Calculated properties

Within PBE, In3Al3Sb2PAs3 (P31m) is found to have a unit cell volume (Z = 1) of 335.6 Å³.
AlGaTeSSe (Pc) was studied in PBEsol, where its unit cell volume (Z = 4) equals 561.9 Å³ and its volume per atom equals 28.10 Å³.